1. Ba₂Pt(OH)₈ [Pbca, #61]: DFT-r2SCAN electron density of states mass 1.6 m_e, effective density of conduction states at 300 K 5.1e+19 per cm³, distance to the next conduction band 0.00 eV, hole mass 6.5 m_e, hole density of states mass 5.5 m_e, effective density of valence states at 300 K 3.2e+20 per cm³
2. amorphous arsenic-tellurium (17 at.% As and 83 at.% Te): r2SCAN+rVV10 (remark: a learned potential made the glass; this method failed its lab check; its conductivities tend to be low) Allen-Feldman thermal conductivity (600 K) 0.132 W/(m K)
3. La3Ga4Si6 [P-3m1]: DFT-r2SCAN volume 21.7 Å³/atom
4. Pb₃Mg₃(TeO₆)(PO₄)₂ [P321, #150], electrons: r2SCAN + SOC Seebeck coefficient at 300 K (doping 1e+18 per cm³) -428 μV/K, Seebeck coefficient at 300 K (doping 1e+19 per cm³) -235 μV/K, Seebeck coefficient at 300 K (doping 1e+20 per cm³) -81 μV/K, Seebeck coefficient at 300 K (doping 1e+21 per cm³) -16 μV/K
5. ZrTiGe [I4/mmm, #139]: DFT-r2SCAN shear modulus 78.0 GPa, Young's modulus 196 GPa, Poisson ratio 0.25, density 6.41 g/cm³, hydrostatic bulk modulus 132 GPa, universal anisotropy index 1.3
6. La₃RhPd₂In₂Sn [Amm2, #38]: DFT-r2SCAN field gradient Vzz (Rh) -3.41 ×10²¹ V/m², field gradient's asymmetry (Rh) 0.35, field gradient Vzz (Pd) 15.2 ×10²¹ V/m², field gradient's asymmetry (Pd) 0.26, quadrupole coupling size (Pd) 243 MHz, highest NQR line (Pd) 71.9 MHz
7. ScAgSe₂ [P-3m1, #164], (10-10)-plane biaxial strain: +1.5%: mBEEF volume 22.6 Å³/atom
8. Pt₂CuSn₄ [R-3m, #166]: DFT-r2SCAN volume 20.9 Å³/atom
9. tetragonal CsO₂, (001)-plane biaxial strain: +1.2%: WC mean Fermi velocity 0.940 10⁵ m/s
10. Na₄AuIBrCl [P2/m, #10]: DFT-PBEsol transverse speed of sound in a polycrystal 1.615 km/s, elastic Debye temperature 179.2 K
11. Rb₂GeF₂Cl₄ [I4/mmm, #139]: r2SCAN+D3(BJ)-ATM lowest optical phonon at the zone centre (negative if imaginary) -38.71 cm⁻¹, mean electronic relative permittivity 2.483, long-wavelength refractive index (mean over directions) 1.576, birefringence (extraordinary less ordinary index) -0.090
12. Ta₂CO [P3m1, #156]: MACE-MPA-0 (machine-learned potential) volume 13.4 Å³/atom
13. SrPd5As3 [Cmcm]: DFT-r2SCAN field gradient Vzz (Sr) 1.75 ×10²¹ V/m², field gradient's asymmetry (Sr) 0.29, quadrupole coupling size (Sr) 12.9 MHz, highest NQR line (Sr) 2.13 MHz
14. Tc₂C [P6₃/mmc, #194]: DFT-r2SCAN field gradient Vzz (Tc) -5.57 ×10²¹ V/m², field gradient's asymmetry (Tc) 0.00, quadrupole coupling size (Tc) 17.4 MHz, highest NQR line (Tc) 2.89 MHz, field gradient Vzz (C) -0.19 ×10²¹ V/m², field gradient's asymmetry (C) 0.00
15. K3Bi2ScSe6 [C2/m]: r2SCAN+rVV10 shifted to the HSE06 gap calculated onset above band gap 0.47 eV, onset of direct absorption at 10 per μm 2.79 eV, direct absorption at 589 nm 0.00 per μm, efficiency of an ideal solar cell 0.5 μm thick by direct absorption 6.7 %
16. Zr3TiO [Pm-3m]: DFT-r2SCAN unscreened plasma energy of free electrons 4.29 eV, lowest plasmon 9.01 eV, plasmonic quality −ε1/ε2 at 633 nm 0.02, sunlight absorbed by an opaque piece 41 %, daylight through a 10 nm film 17 %, mean interband ε2 from 800 to 2500 nm 32